Computed values

DFT-r2SCAN predicts that TiZn₂Sn in P4/mmm, no. 123 has an elastic constant (C11) of 197 GPa, an elastic constant (C12) of 71.3 GPa, an elastic constant (C13) of 58.3 GPa, an elastic constant (C33) of 188 GPa, an elastic constant (C44) of 65.4 GPa and an elastic constant (C66) of 59.9 GPa.
DFT-r2SCAN predicts that PrOs4P12 in Im-3 has an elastic constant (C11) of 348 GPa, an elastic constant (C12) of 107 GPa and an elastic constant (C44) of 121 GPa.
DFT-r2SCAN gives Gd₂W₂O₉ in P1̄, no. 2 an elastic constant (C44) of 49.3 GPa, an elastic constant (C55) of 60.1 GPa, an elastic constant (C66) of 59.5 GPa, an elastic constant (C14) of 0.8 GPa, an elastic constant (C15) of -14.5 GPa and an elastic constant (C16) of -1.0 GPa.
r2SCAN+rVV10 gives CdBiSb in P1, no. 1 an elastic constant (C26) of 0.1 GPa, an elastic constant (C34) of 1.5 GPa, an elastic constant (C35) of 3.6 GPa, an elastic constant (C36) of 0.1 GPa and an elastic constant (C45) of 0.3 GPa.
DFT-r2SCAN predicts that Hf₃GeAs₂ in Immm, no. 71 has an elastic constant (C11) of 221 GPa, an elastic constant (C12) of 38.4 GPa, an elastic constant (C13) of 128 GPa, an elastic constant (C22) of 320 GPa, an elastic constant (C23) of 39.8 GPa and an elastic constant (C33) of 219 GPa.
r2SCAN+rVV10 gives Ta2NiSe6 in C2/m an elastic constant (C11) of 39.4 GPa, an elastic constant (C12) of 12.0 GPa, an elastic constant (C13) of 17.5 GPa, an elastic constant (C22) of 159 GPa, an elastic constant (C23) of 28.8 GPa and an elastic constant (C33) of 148 GPa.
DFT-r2SCAN predicts that M'-fergusonite HoTaO₄ has an elastic constant (C46) of -3.8 GPa.
r2SCAN+rVV10 predicts that La₃PN in P2₁/m, no. 11 has an elastic constant (C11) of 72.6 GPa, an elastic constant (C12) of 25.1 GPa, an elastic constant (C13) of 26.5 GPa, an elastic constant (C22) of 71.9 GPa, an elastic constant (C23) of 27.2 GPa and an elastic constant (C33) of 67.0 GPa.